r2SCAN+U gives Li2NiTcO4 (space group #13) a conventional cell volume (16 atoms) of 147.4 Å³ and a volume per atom of 9.210 Å³.
r2SCAN+rVV10 gives RbAgCeBr6 (space group #163) a conventional cell volume of 669.8 Å³ and a number of formula units Z of 2.
PET-OMat-S (machine-learned potential) predicts that HfTa3Nb4 (space group #123) has a conventional cell volume (Z = 1) of 149.5 Å³.
MACE-MPA-0 (machine-learned potential) predicts that Pt2Mo-type MoNi2 has a conventional cell volume of 74.48 Å³, a number of formula units Z of 2 and a volume per atom of 12.41 Å³.
DFT (r2SCAN) predicts that Hf12TeS3 (space group P1) has a conventional cell volume of 314.0 Å³ and a number of formula units Z of 1.
DFT (r2SCAN) predicts that TiInB (space group #8) has a conventional cell volume (24 atoms) of 359.0 Å³.
r2SCANh gives BaNd2ZnO5 (space group I4/mcm) a conventional cell volume (36 atoms) of 527.0 Å³.
DFT (r2SCAN) gives ZnGeTeO6 (space group #149) a conventional cell volume of 381.2 Å³, a number of atoms in the cell of 36 and a volume per atom of 10.59 Å³.
r2SCAN+rVV10 predicts that ordered Ba0.5Ca0.5Au2Bi (space group #166) has a conventional cell volume (hexagonal axes) of 600.0 Å³ and a number of atoms in the cell of 24.
DFT (r2SCAN) predicts that CoNiPt (space group Imm2) has a conventional cell volume of 74.40 Å³ and a number of formula units Z of 2.
DFT (r2SCAN) gives Hf3ZrN4 (space group #187) a conventional cell volume of 94.00 Å³ and a number of formula units Z of 1.
DFT (r2SCAN) gives Gd6MoO12 (space group #148) a conventional cell volume (hexagonal axes, Z = 3) of 801.4 Å³ and a volume per atom of 14.06 Å³.
optB88-vdW predicts that ordered Sc0.5In0.5N (space group #156) has a conventional cell volume (4 atoms) of 61.19 Å³.
DFT (PBEsol) predicts that Au2HfSe3 (space group #12) has a conventional cell volume (Z = 4) of 546.6 Å³.
HISS gives In4NPAs2 (space group Amm2) a conventional cell volume (Z = 2) of 377.1 Å³.
PET-OMat-S (machine-learned potential) predicts that MnAuNiAl (space group #47) (remark: not the ground state) has a conventional cell volume of 55.81 Å³ and a number of atoms in the cell of 4.
r2SCAN+U, at 300 K with vibrations predicts that siderite (FeCO3) (space group #167) has a conventional cell volume (hexagonal axes, Z = 6) of 298.2 Å³.
DFT (r2SCAN) gives HfZrCuNiSn4 (space group Pmm2) a conventional cell volume of 157.1 Å³ and a number of atoms in the cell of 8.
WC predicts that BaCa2P2 (space group #164) has a conventional cell volume of 150.0 Å³ and a number of atoms in the cell of 5.
DFT (r2SCAN) predicts that Ni2SnS4 (space group #227) has a conventional cell volume of 1017 Å³ and a number of atoms in the cell of 56.
SOGGA predicts that Al4Se3S3 (space group P1) has a conventional cell volume of 225.6 Å³ and a number of formula units Z of 1.
DFT (PBE) gives KInS2 (space group #166) a conventional cell volume (hexagonal axes) of 296.8 Å³ and a number of formula units Z of 3.
PET-OMAD-S (machine-learned potential) predicts that Ti5V (space group #189) has a conventional cell volume (Z = 1) of 96.43 Å³.
hybrid DFT (HSE06) gives Rb2VSe5 (space group #5) (remark: not the ground state) a conventional cell volume of 542.2 Å³, a number of atoms in the cell of 16 and a volume per atom of 33.89 Å³.
r2SCAN+rVV10 gives RuNbO5 (space group #5) a conventional cell volume (28 atoms) of 313.9 Å³.
PBE+D3(BJ) gives NaGe3 (space group Pm-3m) a conventional cell volume of 75.38 Å³ and a number of formula units Z of 1.
DFT (r2SCAN) predicts that A15 Cr3Si has a conventional cell volume of 89.91 Å³ and a number of formula units Z of 2.
r2SCAN+rVV10 gives Ge6SSeTe4 (space group P3m1) a conventional cell volume of 303.6 Å³ and a number of atoms in the cell of 12.
DFT (PBEsol) predicts that Zr3Si5C4Ge4 (space group #6) has a conventional cell volume (16 atoms) of 237.8 Å³ and a volume per atom of 14.86 Å³.
DFT (PBEsol) gives Ti3TaCoAl5 (space group #99) a conventional cell volume of 149.7 Å³, a number of atoms in the cell of 10 and a volume per atom of 14.97 Å³.
PET-MAD-S 1.6+D3(BJ) (machine-learned potential) predicts that Zr3TiF8 (space group #160) has a conventional cell volume (hexagonal axes) of 482.8 Å³, a number of formula units Z of 3 and a volume per atom of 13.41 Å³.
DFT (PBE) predicts that ZnSnO3 (space group #161) has a conventional cell volume (hexagonal axes, Z = 6) of 352.6 Å³.